First-principles data

With r2SCAN+rVV10, we obtain for In5P3S2Br2 (Imm2) (remark: or more) a maximum eigenvalue of the hole effective-mass tensor of 50 m_e. With SevenNet-0 (machine-learned potential), we obtain for AlZrC2 (R-3m) a ΔHf of -0.16 eV/atom.